Calculated properties

Within diffusion Monte Carlo on cohesion (with LDA's fixed nodes, against r2SCAN), Rb6AlSb3 (P21/m) is found to have a cohesive energy correction ΔE_coh from diffusion quantum Monte Carlo of -0.02 eV/atom.
BaS₂H₂ (P3̄m1, trigonal) was studied in diffusion Monte Carlo on cohesion (with LDA's fixed nodes, against r2SCAN+rVV10), where its cohesive energy correction ΔE_coh from diffusion quantum Monte Carlo equals -0.11 eV/atom.
Within diffusion Monte Carlo on cohesion (with LDA's fixed nodes, against r2SCAN), margarite (CaAl₄Si₂O₁₂H₂) is found to have a cohesive energy correction ΔE_coh from diffusion quantum Monte Carlo of -0.02 eV/atom.
beta-MgSO₄ was studied in diffusion Monte Carlo on cohesion (with LDA's fixed nodes, against r2SCAN+rVV10), where its cohesive energy correction ΔE_coh from diffusion quantum Monte Carlo equals -0.18 eV/atom.